crystal, space group, system, method, remark, result, observed
CuAlSn2O6, R3, at 4 GPa, SevenNet-0 (machine-learned potential), -, lowest Γ-point phonon frequency excluding acoustic modes (imaginary reported as negative) 91.13 1/cm, -
NaB3O5, P2_1/c, -, LAK, -, enthalpy of formation -2.5 eV per atom, "formation enthalpy -2299.1 kJ/mol (monoclinic, 298 K)"
HgSnS, P3m1, -, HSE06 + SOC, -, undoped Seebeck coefficient at 300 K -154 μV/K; undoped Seebeck coefficient at 600 K -106 μV/K; undoped Seebeck coefficient at 900 K -88 μV/K, -
ZnSb2F12, P-1, -, r²SCAN+rVV10, -, enthalpy of formation -2.5 eV per atom, -
Ca2PdPt2, Immm, -, PBEsol + SOC, -, electron-phonon coupling parameter λep 0.20; share of the total EPC constant due to the three lowest-frequency phonon branches 36 %; SC transition temperature (Tc) 0.00 K; superconducting critical temperature Tc (anisotropic calculation) 0.00 K; electronic heat capacity coefficient renormalised by electron-phonon coupling 5.0 mJ/(K² mol of formula units); electronic density of states N(EF) for both spin directions 0.35 per eV per atom, -
C15 PrPt2, -, valence-band holes, r²SCAN + SOC, "The undoped crystal's own electrons and holes change the coefficient by 10 μV/K or more up to 10²¹ per cm³ at 300 K, up to 10²¹ at 600 K and up to 10²¹ at 900 K, and the second set's often at heavier doping and lower temperature too. Those values hang on the overlap, and on giving electrons and holes the same relaxation time", "Seebeck coefficient (1e+18 cm⁻³ doping, 900 K) 37 μV/K; Seebeck coefficient (1e+19 cm⁻³ doping, 900 K) 37 μV/K; Seebeck coefficient (1e+20 cm⁻³ doping, 900 K) 38 μV/K; Seebeck coefficient (1e+21 cm⁻³ doping, 900 K) 38 μV/K", -
CsAuCd2, R3m, -, r²SCAN, -, net magnetization 0.0 Bohr magnetons per atom, -
Zr3PtCu2Al3, P-62m, -, r²SCAN, -, DOS at EF with SOC 0.42 per eV per atom; cohesion energy calculated with SO coupling 5.21 eV per atom, -
CeVO3, P21/c, -, r²SCAN+U, -, elastic stiffness C11 339 GPa; elastic stiffness C12 124 GPa; elastic stiffness C13 110 GPa; elastic stiffness C22 290 GPa; elastic stiffness C23 144 GPa; elastic stiffness C33 253 GPa, -
Sm5Tb3N8, R-3m, -, r²SCAN, -, conduction-band effective mass 0.15 mₑ, -
La3Ir2PdSn3, P-62m, 193Ir Mössbauer spectrum, r²SCAN, -, Ir Mössbauer isomer shift with respect to iridium metal 0.88 mm/s, -
CsNa2Sb, R-3m, -, PBEsol, -, enthalpy of formation -0.4 eV per atom, -